Computed values

crystal; space group; theory; result
C₆H₈Cl₂N₂O₂Zn; Pc; r²SCAN+rVV10; "N 2p PDOS per atom integrated over occupied states 3.0; VBM-referenced center of mass of the occupied N 2p partial DOS -5.63 eV; H 1s PDOS per atom integrated over occupied states 0.6; VBM-referenced center of mass of the occupied H 1s partial DOS -5.46 eV; Zn 3d PDOS per atom integrated over occupied states 10; VBM-referenced center of mass of the occupied Zn 3d partial DOS -4.43 eV"
FeRbTe₂; C2/c; r²SCAN+rVV10; "Rb 4p PDOS per atom integrated over occupied states 6.0; VBM-referenced center of mass of the occupied Rb 4p partial DOS -11.37 eV; Fe 3d PDOS per atom integrated over occupied states 6.5; VBM-referenced center of mass of the occupied Fe 3d partial DOS -3.64 eV; Te 5s PDOS per atom integrated over occupied states 1.9; VBM-referenced center of mass of the occupied Te 5s partial DOS -10.77 eV"